DFT results

## SiO$_{2}$(101) (I$\bar{4}$2d)/tetragonal TlInTe$_{2}$(100) stack
r2SCAN+rVV10 results
shortest interatomic distance across the interface: 2.34 Å

## cubic ZrMo$_{2}$(110) on top of monoclinic Cu$_{2}$SnS$_{3}$(010)
r2SCAN+rVV10 with HSE06 band edges results
remark: this method failed a lab check: a barrier's change between two metals on one substrate
φ$_{Bn}$: 0.152 eV
φ$_{Bp}$: 0.450 eV

## Pt3In8Ga (Pm-3m)
r²SCAN results
bare plasma frequency ω$_{pl}$: 5.94 eV
rms electron group velocity at E$_{F}$: 9.56 ×10⁵ m/s
λ × ρ$_{0}$: 14.0 ×10⁻¹⁶ Ω m²

## Sr$_{2}$Ag$_{2}$Al$_{3}$ (No. 12)
r²SCAN results
elastic stiffness C11: 84.5 GPa
elastic stiffness C12: 30.2 GPa
elastic stiffness C13: 23.6 GPa
elastic stiffness C22: 113 GPa
elastic stiffness C23: 42.1 GPa
elastic stiffness C33: 99.3 GPa

## W$_{3}$SeS (No. 63)
BEEF-vdW results
average volume per atom: 18 Å³ per atom

## LaTiNi$_{2}$Zn (No. 119)
r²SCAN results
minimum optical phonon frequency ω$_{min}$ at the Γ point (imaginary modes negative): 90.58 1/cm

## SrMg$_{2}$Ni (No. 63)
r²SCAN results
remark: metallic, and in good metals electrons carry most of the heat
Pugh's ratio B/G: 1.95
speed of sound (longitudinal): 4.26 km s⁻¹
speed of sound (transverse waves): 2.35 km s⁻¹
Debye sound velocity v$_{D}$: 2.62 km s⁻¹
Debye temperature: 269 K
κ$_{L}$,min: 0.60 W/mK

## La$_{8}$Zn$_{2}$In (No. 12)
r²SCAN results
average volume per atom: 32 Å³ per atom

## CaAg$_{2}$Se$_{2}$ (No. 164)
r²SCAN results
minimum optical phonon frequency ω$_{min}$ at the Γ point (imaginary modes negative): 66.53 1/cm

## Cs$_{2}$LiTaO$_{4}$ (No. 29)
r2SCANh results
average volume per atom: 19 Å³ per atom

## Mg$_{2}$NiPd$_{9}$ (No. 123)
r²SCAN results
Ni 3d projected DOS at the Fermi level (states/eV per Ni atom): 1.51
Pd 4d projected DOS at the Fermi level (states/eV per Pd atom): 0.98

## crystalline TaAlN$_{2}$ in contact with ZrO$_{2}$, interfacial oxygen 4.5 nm⁻²
r2SCAN with HSE06 band edges results
remark: a learned potential made the glass; doubtful
φ$_{Bp}$: 4.166 eV